Simulation summary

Compound & Space group & Case & Theory & Remark & Result \\
\hline
trigonal Ca$_2$MgNiGa$_6$ & P$\bar{3}$m1 & - & r2SCAN & - & energy above hull 91 meV/atom; cohesive energy 3.16 eV/atom; states at Fermi level 0.37 per eV per atom; unenhanced Sommerfeld coefficient 8.6 mJ/(mol K²); density 4.91 g/cm³ \\
RuP & C2/m & - & PBEsol+DMFT & - & electronic heat capacity coefficient γ 2.234 mJ/(mol K²) \\
hexagonal ordered CdW$_{0.5}$Mo$_{0.5}$N$_2$ & P$\bar{6}$m2 & - & PBEsol+DMFT & - & electronic heat capacity coefficient γ 0.832 mJ/(mol K²) \\
orthorhombic PtRh$_4$Ni$_3$ & Pmm2 & - & PBEsol+DMFT & - & electronic heat capacity coefficient γ 55.912 mJ/(mol K²) \\
Cu3Au-type TiIr$_3$ & - & pressure: 8 GPa & PBEsol+DMFT & - & electronic heat capacity coefficient γ 6.692 mJ/(mol K²) \\
trigonal MoSiO$_2$ & P3m1 & - & PBEsol+DMFT & - & electronic heat capacity coefficient γ 3.364 mJ/(mol K²) \\
monoclinic La$_2$PdAg & P2$_1$/m & - & r2SCAN & - & energy above hull 7 meV/atom; cohesive energy 4.26 eV/atom; states at Fermi level 0.90 per eV per atom; unenhanced Sommerfeld coefficient 8.48 mJ/(mol K²); density 7.48 g/cm³ \\
a-B$_2$O$_3$–P$_2$O$_5$–Al$_2$O$_3$ (59 mol% B$_2$O$_3$, 23 mol% P$_2$O$_5$, 18 mol% Al$_2$O$_3$) & - & - & r2SCAN+rVV10 & a learned potential made the glass & vibrational entropy at 300 K 1.64 k_B per atom; zero-point energy 118 meV/atom \\
orthorhombic SrNi$_2$Ge & Pmmn & - & r2SCAN & - & energy above hull 0.0 meV/atom; cohesive energy 4.16 eV/atom; states at Fermi level 0.35 per eV per atom; unenhanced Sommerfeld coefficient 3.36 mJ/(mol K²); density 6.05 g/cm³ \\
tetragonal ThNi$_2$Ge$_2$ & I4/mmm & - & r2SCAN & - & energy above hull 21 meV/atom; cohesive energy 5.32 eV/atom; states at Fermi level 0.50 per eV per atom; unenhanced Sommerfeld coefficient 5.85 mJ/(mol K²); density 9.81 g/cm³; formation energy with spin-orbit coupling -0.718 eV/atom \\
HfZr5N3 & Cmmm & - & r2SCAN & - & energy above hull 2 meV/atom; cohesive energy 6.84 eV/atom; states at Fermi level 0.42 per eV per atom; unenhanced Sommerfeld coefficient 8.91 mJ/(mol K²); density 7.80 g/cm³; formation energy with spin-orbit coupling -1.375 eV/atom \\
rhombohedral VCo$_2$Ni & R$\bar{3}$m & - & r2SCAN & - & energy above hull 14 meV/atom; cohesive energy 4.81 eV/atom; states at Fermi level 0.61 per eV per atom; unenhanced Sommerfeld coefficient 5.76 mJ/(mol K²); density 8.69 g/cm³ \\
tetragonal Ru$_2$AlSn & P4/mmm & - & PBEsol & - & mean linear thermal expansion coefficient at 300 K 9.250 10⁻⁶/K; mean Grüneisen parameter at 300 K 2.258; heat capacity at constant pressure at 300 K 95.28 J/(mol K); entropy at 298.15 K 117.92 J/(mol K) \\
Ni5GaSe2 & I4/mmm & -3% biaxial strain in the (001) plane & PBEsol+DMFT & - & electronic heat capacity coefficient γ 11.016 mJ/(mol K²) \\
V4AlC2S & P-6m2 & - & r2SCAN & - & energy above hull 94 meV/atom; cohesive energy 5.76 eV/atom; states at Fermi level 0.65 per eV per atom; unenhanced Sommerfeld coefficient 12.24 mJ/(mol K²); density 5.15 g/cm³ \\
cubic MgPt$_6$Cu & Fm$\bar{3}$m & - & r2SCAN & - & energy above hull 11 meV/atom; cohesive energy 5.33 eV/atom; states at Fermi level 0.78 per eV per atom; unenhanced Sommerfeld coefficient 14.72 mJ/(mol K²); density 17.63 g/cm³; formation energy with spin-orbit coupling -0.352 eV/atom \\